| Compound | Space group | System | Theory | HSE06+G0W0 band gap [eV] | G0W0/HSE06 lowest spin-allowed direct bandgap [eV] | Exchange splitting of the conduction band minimum from G0W0 on top of HSE06 [eV] | VBM spin splitting (G0W0, HSE06 starting point) [eV] |
|---|---|---|---|---|---|---|---|
| Mg5VO6 | No. 12 | start: HSE06 | G0W0@HSE06 | 4.42 | 4.55 | 0.00 | 0.00 |